Simulation summary

Formula, Space group, Theory, Lightness (L*), Colour parameter a*, Colour coordinate b*, C* (CIELAB color)
tetragonal Mg-Cu-Ag compound Mg6CuAg, "I4/mmm, No. 139", r2SCAN, 94, -1, -1, 2
Nb2VB2, P4/mbm, r2SCAN, 78, 2, 4, 4
tetragonal Nb-Rh-Pt compound Nb2RhPt, "P4/mmm, No. 123", r2SCAN, 84, -1, 4, 4
tetragonal Mg-Au compound MgAu4, "I4/m, No. 87", r2SCAN, 86, 5, 13, 14
HgSn2Bi2, P4/mbm, r2SCAN+rVV10, 90, 1, 0.00, 1
tetragonal lanthanum manganese gold carbide (La2MnAuC), "P4/mmm, No. 123", r2SCAN, 74, 2, 5, 5
CaY2Sc, P4/mmm, r2SCAN, 80, 2, 8, 8
CaRhIrGe2, I-4m2, r2SCAN, 73, 0.00, 7, 7
tetragonal Zr-Ti-Zn compound ZrTi2Zn, "P4/mmm, No. 123", r2SCAN, 80, 1, 2, 3
orthorhombic Y-Sc-Rh compound YSc5Rh6, "Cmmm, No. 65", r2SCAN, 73, 6, 21, 22
monoclinic Pd-Cu compound Pd5Cu7, "C2/m, No. 12", r2SCAN, 83, 1, 5, 5
orthorhombic Ag-Au-In compound Ag3Au8In2, "Cmmm, No. 65", r2SCAN, 90, -2, 10, 10
hexagonal La-Mg-Zn compound LaMg3Zn3, "P6_3/m, No. 176", r2SCAN, 88, 1, -1, 1
hexagonal Cu-Hf-In compound Cu2HfIn, "P6_3/mmc, No. 194", r2SCAN, 78, -3, 7, 7
orthorhombic BaPd3AsP, "Cmcm, No. 63", r2SCAN, 71, -2, 6, 6
Ca2IrPd3Ge4, P-4m2, r2SCAN, 82, -5, 13, 14
orthorhombic Sr-Pt compound Sr7Pt3, "Pnma, No. 62", r2SCAN, 79, -6, 18, 19
hexagonal Sc-Rh-Au compound ScRhAu, "P6_3/mmc, No. 194", r2SCAN, 80, 1, 1, 2
orthorhombic yttrium scandium sulfide (YSc2S4), "Cmcm, No. 63", r2SCAN, 46, -3, -11, 11
orthorhombic lithium technetium hydride (Li3TcH6), "Pnnm, No. 58", r2SCAN, 57, 5, 9, 11
orthorhombic Zr-Mn-Al compound ZrMnAl, "Imma, No. 74", r2SCAN, 76, 3, 3, 4
tetragonal ordered Zr0.5Ti0.5Ir, "P4/mmm, No. 123", r2SCAN, 80, -2, 3, 3
orthorhombic palladium indium phosphide (Pd8In2P), "Immm, No. 71", r2SCAN, 81, 0.00, 7, 7
orthorhombic Tm-Pd-Ga compound TmPdGa, "Pnma, No. 62", r2SCAN, 79, 2, 13, 13